DFT results

formula  symmetry  method  result
Al2Ga4SbPAs4  Cm  GGA-PBEsol  unit cell volume 557.3 Å³; number of formula units Z 2
tetragonal Cs2FeF5  P4/mmm, No. 123  r²SCAN+U  unit cell volume (8 atoms) 175.2 Å³